First-principles data

- AlCr2 (space group P-3m1): r2SCAN Re ε_r at 633 nm wavelength 11, imaginary part of the dielectric function at 633 nm 29
- Al4IrPtSc2 (space group Amm2): r2SCAN Re ε_r at 633 nm wavelength -2.4, imaginary part of the dielectric function at 633 nm 18
- Mo2RhTi2 (space group I4/mmm): r2SCAN Re ε_r at 633 nm wavelength 3.3, imaginary part of the dielectric function at 633 nm 35
- Au4La2Si3Zn (space group P-4m2): r2SCAN Re ε_r at 633 nm wavelength 4.4, imaginary part of the dielectric function at 633 nm 17
- Zr2NbRu5Si2 (space group P4/mbm): r2SCAN Re ε_r at 633 nm wavelength 20, imaginary part of the dielectric function at 633 nm 28
- YRh2In (space group Fm-3m): r2SCAN Re ε_r at 633 nm wavelength 2.3, imaginary part of the dielectric function at 633 nm 11
- Mg6In3Al (space group P-3m1): r2SCAN Re ε_r at 633 nm wavelength -32, imaginary part of the dielectric function at 633 nm 14
- BSSe2Y4 (space group I-4m2): r2SCAN Re ε_r at 633 nm wavelength 2.7, imaginary part of the dielectric function at 633 nm 7.1
- GaHf3Ru4 (space group R-3m): r2SCAN Re ε_r at 633 nm wavelength 8.0, imaginary part of the dielectric function at 633 nm 18
- MgIr2Si2 (space group I4/mmm): r2SCAN Re ε_r at 633 nm wavelength 0.71, imaginary part of the dielectric function at 633 nm 21
- AgSn (space group P63/mmc): r2SCAN Re ε_r at 633 nm wavelength -30, imaginary part of the dielectric function at 633 nm 16
- LaY2Ga (space group P4/mmm): r2SCAN Re ε_r at 633 nm wavelength -1.1, imaginary part of the dielectric function at 633 nm 19